DFT results

## Na2Sr2PbO5 (C2/m, No. 12)
a learned potential, at 300 K with vibrations, on a structure that the potential relaxed and DFT didn't results
volume at 300 K with vibrations by a learned potential: 14.95 Å³ per atom

## Nd3N2Se (P-3m1, No. 164)
a learned potential, at 300 K with vibrations, on a structure that the potential relaxed and DFT didn't results
volume at 300 K with vibrations by a learned potential: 19.35 Å³ per atom

## La2Cu3Cd14 (R-3m)
a learned potential, at 300 K with vibrations, on a structure that the potential relaxed and DFT didn't results
volume at 300 K with vibrations by a learned potential: 20.85 Å³ per atom